Mg2CdBi2 (Pbcn) / r²SCAN / volume 29.2 A^3/atom
γ-In2Se3 / DD-r2SCANH with spin-orbit coupling / theoretical band gap 2.25 eV [expt.: band gap = 2.0 eV (γ, approximate)]
Pr2Co13B4 (P-6m2) / GGA-PBE / ρ 8.27 g/cm3 / decomposition energy (negative if stable) 54 meV/atom / total density of states (TDOS) at EF 0.74 per eV per atom
Ir2ZnGa (Fm-3m) / GGA-PBEsol / electrical resistivity at 300 K 3.0 uOhm cm
Na6SnSb (P-3m1) / r²SCAN / majority-minus-minority spin polarisation of the current 0.0 % / smallest unscreened plasma frequency for any polarisation direction 0.39 eV / intraband plasma frequency maximised over crystal directions 2.48 eV / resistivity × mean free path (ρλ) 46.4 10⁻¹⁶ Ω m² / ρ × λ (best axis) 32.0 10⁻¹⁶ Ω m² / ρλ along the worst axis 474.2 10⁻¹⁶ Ω m²
CdVI4 (Cm) / GGA-PBEsol (remark: the magnetic order is undecided) / site magnetic moment (max.) 2.56 μ_B / magnetization 0.15 T / magnetic energy difference ΔE = E_other − EFM (lowest-energy other order) 0.0 meV per magnetic atom
HfZrSiI2 (P3m1) / r2SCAN+rVV10 / magnetic moment 0.00 μB/atom
IrRhPt2 (P3m1) / PET-OMat-S (machine-learned potential) (remark: without LO-TO splitting) / maximum zone-center phonon frequency (no LO-TO splitting) 215 cm-1
WMoC (R3m) / GGA-PBEsol / direction-averaged resistivity scaling figure of merit (ρ0λ) 8.293 10⁻¹⁶ Ω m² / ab-plane ρ × λ 7.287 10⁻¹⁶ Ω m² / ρλ along the c-axis 11.46 10⁻¹⁶ Ω m² / Poisson's ratio from the Hill-averaged bulk and shear moduli 0.306 / polycrystalline longitudinal sound velocity 6.195 km/s / transverse elastic wave velocity in the polycrystal 3.274 km/s
ScAu2In (Fm-3m) / GGA-PBEsol / formation energy -0.67 eV/atom
LiAlS2 (I-42d) / r2SCAN+rVV10 / ρ 2.08 g/cm3 / decomposition energy (negative if stable) -77 meV/atom / cohesive energy per atom 4.35 eV/atom
RbMg2PS (I4mm) / r²SCAN / ρ 2.50 g/cm3